MgPt6Sb in Fm-3m by r2SCAN meta-GGA -> reflectance at 450 nm 58 %, reflectance at 550 nm 59 %, reflectance at 633 nm 54 %, reflectance at 650 nm 53 %
MgAs2O6 in P-31m, at a temperature of 300 K by r2SCAN meta-GGA -> median phonon mean free path for heat conduction 45 nm, median group velocity vg of the heat carriers 4.3 km/s, median relaxation time τ of the heat carriers 10 ps
Sr6YRh(BO3)6 in R-3, valence-band holes by HSE06+SOC (remark: The holes are so heavy that they may hop rather than move in bands, which the calculation assumes) -> peak thermoelectric power factor per relaxation time at 300 K 2.7 ×10¹⁰ W/(m K² s), peak thermoelectric power factor per relaxation time at 600 K 2.0 ×10¹⁰ W/(m K² s), peak thermoelectric power factor per relaxation time at 900 K 1.7 ×10¹⁰ W/(m K² s)
PdSeO3 in Pnma, at 300 K by r2SCAN meta-GGA -> phonon thermal conductivity along the a axis 5.3 W m⁻¹ K⁻¹, lattice thermal conductivity along [010] 12 W m⁻¹ K⁻¹, lattice thermal conductivity along the c axis 3.4 W m⁻¹ K⁻¹
Nb2FeB2 in P4/mbm by DFT (PBEsol) -> ρ(300 K) 37.0 μΩ-cm
Rb2K2OI2 in I4/mmm by r2SCAN+rVV10 -> in-plane (ab) hole effective mass 1.5 m_e
Ti2Co5NiAl4 in I4/mmm by WC -> density of states N(E) averaged over approximately EF ± 0.4 eV 0.691 states/eV per atom
Y4BiPSe2 in P2/m by r2SCAN+rVV10 -> absorption cross section per unit volume of a small sphere in water from 400 to 700 nm 12 μm²/μm³, absorption cross section per unit volume of a small sphere in water from 700 to 1350 nm 15 μm²/μm³
Li4TiMoO6 in C2 by r2SCAN+U -> volume per atom 9.2 Å^3/atom
Y2Pt2In in Cmmm by r2SCAN meta-GGA -> ε2 at 3 eV excluding the intraband (Drude) term 10, ε2 at 5 eV excluding the intraband (Drude) term 8.4
C22H10Cl4N2 in P-1, at a pressure of 3 GPa by r2SCAN+D3(BJ) -> computed direct gap Eg,dir 1.426 eV
MnRuP in Pnma by r2SCAN meta-GGA -> absolute value of eQV_zz/h at the ruthenium nucleus 39.1 MHz, max. NQR freq. (Ru) 11.4 MHz, P-site Vzz 3.88 ×10²¹ V/m², η of the EFG at P 0.60